Simulation summary

When Ga4RhHf (Cmcm, No. 63) is calculated with DFT (r2SCAN), the energy above hull is 103 meV/atom, the cohesive energy is 4.30 eV/atom, the states at Fermi level is 0.28 per eV per atom, the unenhanced Sommerfeld coefficient is 3.96 mJ/(mol K²), the density is 9.41 g/cm³ and the formation energy with spin-orbit coupling is -0.440 eV/atom.
When ZrHf2Si2 (P4/mbm, No. 127) is calculated with r2SCAN, quasi-harmonic to first order, at constant pressure, with the electrons' part, if any, the heat capacity at constant pressure at 300 K by r2SCAN is 116.0 J/(mol K).
When PtNiZrSc (F-43m, No. 216) is calculated with DFT (r2SCAN), the energy above hull is 107 meV/atom, the cohesive energy is 5.79 eV/atom, the states at Fermi level is 0.77 per eV per atom, the unenhanced Sommerfeld coefficient is 7.28 mJ/(mol K²), the density is 9.41 g/cm³ and the formation energy with spin-orbit coupling is -0.776 eV/atom.
We ran PET-MAD, harmonic, on a structure that the potential relaxed and DFT didn't on Mg3Sr2O5 (Pmmn, No. 59) and found that its ratio of the lowest phonon gap's upper edge to its lower (1 if there is no gap) by a learned potential is 1, its zero-point energy by a learned potential is 61.7 meV per atom and its vibrational entropy at 298 K by a learned potential is 195 J/(mol K).
We ran self-consistent phonons (a learned potential corrected by r2SCAN, on DFT's structure as the potential relaxed it when warm) on Cd3Pb2O7 (Cmc21, No. 36) and found that its temperature from which it is stable by SCPH in a potential corrected to r2SCAN is 380 K, its anharmonicity σ, without zero-point motion, at 600 K by SCPH in a potential corrected to r2SCAN is 0.37, its static frequency of the softest mode that doubles the cell at 600 K by SCPH in a potential corrected to r2SCAN is 31 cm⁻¹, its static frequency of the lowest optical mode at Γ at 600 K by SCPH in a potential corrected to r2SCAN is 39 cm⁻¹, its lowest static frequency in the superlattice at 600 K by SCPH in a potential corrected to r2SCAN is 31 cm⁻¹ and its vibrational entropy at 600 K by SCPH in a potential corrected to r2SCAN is 505 J/(mol K).
We ran DFT (r2SCAN) on Sr2Au3ZnAl4 (P-4m2) and found that its energy above hull is 0.0 meV/atom, its cohesive energy is 3.58 eV/atom, its states at Fermi level is 0.41 per eV per atom, its unenhanced Sommerfeld coefficient is 9.6 mJ/(mol K²), its density is 7.41 g/cm³ and its formation energy with spin-orbit coupling is -0.633 eV/atom.
We ran DFT (r2SCAN) on BiSnIrO6 (P-31c) and found that its energy above hull is 72 meV/atom, its cohesive energy is 4.55 eV/atom, its states at Fermi level is 0.34 per eV per atom, its unenhanced Sommerfeld coefficient is 7.20 mJ/(mol K²), its density is 8.51 g/cm³ and its formation energy with spin-orbit coupling is -1.203 eV/atom.
We ran DFT (r2SCAN) on ScAu4 (I4/m) and found that its isochoric heat capacity (50 K) is 64.0 J/(mol K), its isochoric heat capacity (100 K) is 99.5 J/(mol K), its isochoric heat capacity (200 K) is 117.0 J/(mol K), its isochoric heat capacity (298 K) is 121.0 J/(mol K), its isochoric heat capacity (600 K) is 124.0 J/(mol K) and its isochoric heat capacity (1000 K) is 124.5 J/(mol K).